Crystal, Space group, System, Functional, Remark, Result
V3SI3Br4, Cm, -, r²SCAN+U+rVV10 shifted to the HSE06 gap, -, long-wavelength index of refraction 2.51; high-frequency dielectric constant 6.31; 589 nm refractive index 2.31; double refraction at long wavelengths 0.353; 589 nm birefringence 0.259; lowest photon energy with direct absorption coefficient α_dir ≥ 1 μm⁻¹ 1.49 eV
TlInS2, R-3m, -, HSE06+SOC, -, 600 K intrinsic carrier concentration 5.7e+14 per cm³; 900 K intrinsic carrier concentration 5.3e+16 per cm³
Mg3CoAl3Si2, P-62m, -, r²SCAN, -, real relative permittivity (n² − k²) at 633 nm 11; imaginary part of the relative permittivity at 633 nm 30
MgIrO4, P2_1/c, -, HSE, -, largest unsigned sphere-projected magnetic moment among iridium sites 0.99 μ_B; largest unsigned sphere-projected magnetic moment among oxygen sites 0.38 μ_B
Ba2Pt4SnGe3, P-4m2, -, r²SCAN, -, mean Bader charge on barium atoms 1.30 e; mean Bader charge on platinum atoms -1.00 e; mean Bader charge on tin atoms 0.58 e; mean Bader charge on germanium atoms 0.28 e
Cs3Tl2PuO6, C2/m, -, r²SCAN+U, -, mean Cs Bader volume 33.3 Å^3; mean Tl Bader volume 30.1 Å^3; mean Pu Bader volume 13.3 Å^3; mean O Bader volume 15.5 Å^3
ErB2C2, P4/mbm, conduction electrons, r²SCAN+SOC, "The undoped crystal's own electrons and holes change the coefficient by 10 μV/K or more up to 10²⁰ per cm³ at 300 K, up to 10²¹ at 600 K and up to 10²¹ at 900 K, and the second set's often at heavier doping and lower temperature too. Those values hang on the overlap, and on giving electrons and holes the same relaxation time. r2SCAN can close a real gap. In the DFT code and without spin-orbit coupling, HSE06 gives these bands no gap", 900 K Seebeck coefficient when doped to 1e+18 carriers per cubic centimeter -13 μV K⁻¹; 900 K Seebeck coefficient when doped to 1e+19 carriers per cubic centimeter -13 μV K⁻¹; 900 K Seebeck coefficient when doped to 1e+20 carriers per cubic centimeter -13 μV K⁻¹; 900 K Seebeck coefficient when doped to 1e+21 carriers per cubic centimeter -12 μV K⁻¹
HfTi3Ga2Si4, Cm, -, r²SCAN, -, formation energy from the elements -0.53 eV atom⁻¹
Zr2WMo3, R-3m, -, r²SCAN, "metallic, and in good metals electrons carry most of the heat", "electronic thermal conductivity κe at 300 K estimated using the Wiedemann-Franz law 58 W/m-K; bulk-to-shear modulus ratio 2.95; P-wave velocity VP 5.46 km/s; shear wave velocity 2.64 km/s; average sound velocity 2.97 km/s; Debye characteristic temperature 335 K; κph,min 0.86 W/m-K"
Ca3LaAl8, P3m1, -, r²SCAN, -, absorptive part of the interband relative permittivity at 3 eV 14; absorptive part of the interband relative permittivity at 5 eV 5.5
In2Ga3P3Sb2, R3m, -, HSE, -, volume 25.9 Å³ per atom
"germanium-tellurium-selenium glass (25 at.% Ge, 12 at.% Te and 63 at.% Se)", -, -, r²SCAN+rVV10, a learned potential made the glass, average Born dynamical charge of germanium 2.42 e; average Born dynamical charge of selenium -1.03 e; average Born dynamical charge of tellurium 0.35 e
BaGe(BO3)2, R-3, -, r²SCAN shifted to the HSE06 gap, -, n⊥c (λ = 589 nm) 1.76; refractive index along the c axis at 589 nm 1.70
CsNa2BS3, Pmmn, -, HSE, -, calculated VBM–CBM gap 3.47 eV
Hf2PdAl, P4/nmm, -, r²SCAN, -, mean Bader charge on hafnium atoms 0.69 e; mean Bader charge on palladium atoms -1.48 e; mean Bader charge on aluminum atoms 0.11 e
LaSi2P6, Cmc2_1, small hole polaron, r²SCAN, no self-trapped carrier was found, self-trapping energy EST 0.00 eV